Simulation summary

UBr2Cl2 in C2/m
functional: HSE06
calculated energy gap: 2.96 eV

LaNiTeO6 in C2
functional: r2SCAN+U and HSE06
stiffness coefficient c11: 238 GPa
stiffness coefficient c12: 110 GPa
stiffness coefficient c13: 96.0 GPa
stiffness coefficient c22: 255 GPa
stiffness coefficient c23: 94.0 GPa
stiffness coefficient c33: 191 GPa

In7AlP8 in F-43m, P vacancy, site 16e at 0.88 0.88 0.88, in the growth that favours it most
functional: r2SCAN+rVV10 with HSE06 band edges
defect formation energy of the -3 charge state for EF at the valence band edge: 6.93 eV

Ba8Bi5S in I-4
functional: r2SCAN+rVV10
stiffness coefficient c16: -4.2 GPa

Mg5ZnSe3Te3 in P3m1, +1.5% biaxial strain in the (11-20) plane, other dimensions held
functional: TPSSh
calculated direct gap Eg,dir: 2.354 eV

monoclinic Na2Bi4O7 (sodium bismuth oxide) in C2/c, no. 15
functional: r2SCAN
r2SCAN-BTE κl ∥ a at 300 K: 0.90 W/mK
κ_lat,b (300 K, BTE, r2SCAN): 1.12 W/mK
lattice thermal conductivity along the c axis at 300 K (BTE, r2SCAN): 1.52 W/mK
Λ50 at 300 K (phonon BTE, r2SCAN): 14.9 nm
isotopically pure average lattice thermal conductivity at 300 K (r2SCAN, BTE): 1.16 W/mK
four-phonon scattering fraction for heat-carrying modes at 300 K from the Boltzmann transport equation with r2SCAN: 17.0 %

cubic ZnTe(110)/tetragonal AgInSe2(110) heterojunction
functional: r2SCAN+rVV10 with dielectric-dependent hybrid r2SCAN band edges
remark: not checked against measurements
band offset VBM(ZnTe) − VBM(AgInSe2): 0.34 eV
band offset CBM(ZnTe) − CBM(AgInSe2): 1.59 eV

tetragonal Lu-Y-In-Ga compound LuYInGa in P4mm, no. 99
functional: rSCAN
V/N: 23.7 Å3/atom

InAl5As3Sb3 in P3m1, -1.5% biaxial strain in the (11-20) plane
functional: HSE06
lowest optical phonon frequency at Γ (imaginary shown as negative): 34.40 cm⁻¹

tetragonal EuIrGe3 (europium iridium germanide) in I4mm, no. 107
functional: r2SCAN
(ρλ)_max (worst transport axis): 24.8 ×10⁻¹⁶ Ω m²

tetragonal Al2 As1 Sb1 in I-42d, no. 122
functional: r2SCAN+rVV10 and r2SCAN
Raman shift Δν̃ of the most intense peak: 318 cm⁻¹
percentage of the total Raman spectral area in the strongest line: 40
absolute Raman efficiency of the dominant peak: 1000 ×10⁻⁹ per cm per sr
combined scattering efficiency of all Raman-active modes: 2600 ×10⁻⁹ per cm per sr
average electronic dielectric constant: 9.37

Ga0.5In0.5As/Ga0.1875In0.8125P heterojunction on In0.375Ga0.625As(001)
functional: HSE06+SOC
band offset CBM(In0.8125Ga0.1875P) − CBM(In0.5Ga0.5As): 0.322 eV
band offset VBM(In0.5Ga0.5As) − VBM(In0.8125Ga0.1875P): 0.475 eV
calculated band gap of Ga0.5In0.5As: 0.708 eV
calculated band gap of Ga0.1875In0.8125P: 1.51 eV